At the DFT (r2SCAN) level, Cu1 Ir1 Si2 Sr1 in I$\bar{4}$m2 shows an energy above hull of 93 meV/atom, a cohesive energy of 5.01 eV/atom, a states at Fermi level of 0.41 per eV per atom, an unenhanced Sommerfeld coefficient of 4.80 mJ/(mol K²), a density of 7.52 g/cm³ and a formation energy with spin-orbit coupling of -0.576 eV/atom.

According to PBEsol+DMFT, rock-salt titanium monocarbide (TiC) in Fm$\bar{3}$m has an electronic heat capacity coefficient γ of 0.690 mJ/(mol K²). Experimentally, TiC (Fm-3m) has a Sommerfeld coefficient of 0.51 mJ/(mol K²) (B1 (NaCl type)).

At the r2SCAN+rVV10 level, Eu2CuTe4 in P-4m2 shows an energy above hull of 0.0 meV/atom, a cohesive energy of 3.89 eV/atom, a states at Fermi level of 0.67 per eV per atom, an unenhanced Sommerfeld coefficient of 11.06 mJ/(mol K²), a density of 7.46 g/cm³ and a formation energy with spin-orbit coupling of -1.183 eV/atom.

According to DFT (r2SCAN), Fe1 Hf1 Ir1 Sc1 in F$\bar{4}$3m has an energy above hull of 86 meV/atom, a cohesive energy of 6.17 eV/atom, a states at Fermi level of 0.30 per eV per atom, an unenhanced Sommerfeld coefficient of 2.84 mJ/(mol K²), a density of 12.04 g/cm³ and a formation energy with spin-orbit coupling of -0.624 eV/atom.

According to r2SCAN, harmonic, AcNi2 in P6/mmm has a ratio of the lowest phonon gap's upper edge to its lower (1 if there is no gap) by r2SCAN of 1, a zero-point energy by r2SCAN of 22.7 meV per atom and a vibrational entropy at 298 K by r2SCAN of 123.6 J/(mol K).

According to DFT (r2SCAN), Au2 Y1 Zr1 in Amm2 has an energy above hull of 50 meV/atom, a cohesive energy of 4.89 eV/atom, a states at Fermi level of 0.71 per eV per atom, an unenhanced Sommerfeld coefficient of 6.68 mJ/(mol K²), a density of 10.85 g/cm³ and a formation energy with spin-orbit coupling of -0.775 eV/atom.

At the PBEsol+DMFT level, Co2 La1 Si1 in R$\bar{3}$m shows an electronic heat capacity coefficient γ of 10.416 mJ/(mol K²).

At the PBEsol+DMFT level, tetragonal iron hemiboride (Fe2B) in I4/mcm shows an electronic heat capacity coefficient γ of 43.65 mJ/(mol K²). As measured, it has a Sommerfeld coefficient of 10.641 mJ/(mol K²).

At the DFT (r2SCAN) level, Au1 Ga1 Mg1 in Pnma shows an energy above hull of 0.0 meV/atom, a cohesive energy of 3.10 eV/atom, a states at Fermi level of 0.30 per eV per atom, an unenhanced Sommerfeld coefficient of 2.13 mJ/(mol K²), a density of 8.93 g/cm³ and a formation energy with spin-orbit coupling of -0.466 eV/atom.

According to DFT (r2SCAN), Ga1 Pt2 Y2 in Immm has an energy above hull of 77 meV/atom, a cohesive energy of 5.67 eV/atom, a states at Fermi level of 0.50 per eV per atom, an unenhanced Sommerfeld coefficient of 5.85 mJ/(mol K²), a density of 10.26 g/cm³ and a formation energy with spin-orbit coupling of -1.170 eV/atom.

According to r2SCAN+rVV10, S$_{50}$As$_{33}$Ag$_{17}$ glass (remark: a learned potential made the glass) has a vibrational entropy at 300 K of 4.44 k_B per atom and a zero-point energy of 33.1 meV/atom.

According to DFT (r2SCAN), doubly substituted Ni$_{3}$Sn (Ni → Cu at 9 of 18 Ni sites, Sn → Zn at 2 of 6 Sn sites) (remark: it fails the test of stability) has a volume change on forming from the elements of -10.44 %, a heat of formation of -0.0920 eV/atom and an energy above competing phases of 0.0609 eV/atom.

According to r2SCAN+rVV10, K2 Pd1 S4 V1 in Fddd has an energy above hull of 82 meV/atom, a cohesive energy of 4.02 eV/atom, a states at Fermi level of 0.54 per eV per atom, an unenhanced Sommerfeld coefficient of 10.24 mJ/(mol K²) and a density of 3.13 g/cm³.

At the r2SCAN+rVV10, harmonic, at constant volume level, La4 Te3 Zn1 in Cmmm shows a harmonic heat capacity at 298 K by r2SCAN of 195.2 J/(mol K).

According to PBEsol+DMFT, Hf3Ru2Ir in P4/mmm has an electronic heat capacity coefficient γ of 7.020 mJ/(mol K²).

According to DFT (r2SCAN), MgRuCuZn in Pmmm has an energy above hull of 70 meV/atom, a cohesive energy of 3.43 eV/atom, a states at Fermi level of 0.40 per eV per atom, an unenhanced Sommerfeld coefficient of 3.80 mJ/(mol K²) and a density of 7.71 g/cm³.

At the PBEsol+DMFT level, RhP (rhodium monophosphide) in P6$_{3}$/mmc shows an electronic heat capacity coefficient γ of 2.972 mJ/(mol K²).

According to PBEsol+DMFT, Al1 Co2 Ti1 in P4/mmm has an electronic heat capacity coefficient γ of 15.084 mJ/(mol K²).

According to r2SCAN+rVV10, Te$_{53}$Ge$_{32}$Sb$_{15}$ glass (remark: a learned potential made the glass) has a vibrational entropy at 300 K of 5.70 k_B per atom and a zero-point energy of 19.4 meV/atom.

According to r2SCAN+rVV10, K2Np2PuS6 in C2/m has an energy above hull of 32 meV/atom, a cohesive energy of 5.00 eV/atom, a states at Fermi level of 0.24 per eV per atom, an unenhanced Sommerfeld coefficient of 6.2 mJ/(mol K²), a density of 5.19 g/cm³ and a formation energy with spin-orbit coupling of -1.892 eV/atom.

According to PBEsol+DMFT, A15 Cr$_{3}$Pt has an electronic heat capacity coefficient γ of 22.984 mJ/(mol K²).

According to DFT (r2SCAN), ordered La$_{2}$AgIn$_{0.5}$Ga$_{0.5}$ in R$\bar{3}$m has an energy above hull of 15 meV/atom, a cohesive energy of 3.80 eV/atom, a states at Fermi level of 0.79 per eV per atom, an unenhanced Sommerfeld coefficient of 7.48 mJ/(mol K²) and a density of 6.94 g/cm³.

According to DFT (r2SCAN), Y4AsS3 in I4/mmm has an energy above hull of 0.0 meV/atom, a cohesive energy of 5.70 eV/atom, a states at Fermi level of 0.41 per eV per atom, an unenhanced Sommerfeld coefficient of 7.68 mJ/(mol K²) and a density of 4.96 g/cm³.

At the DFT (r2SCAN) level, Al1 Zn4 in R$\bar{3}$m shows an energy above hull of 27 meV/atom, a cohesive energy of 1.87 eV/atom, a states at Fermi level of 0.28 per eV per atom, an unenhanced Sommerfeld coefficient of 3.35 mJ/(mol K²) and a density of 6.52 g/cm³.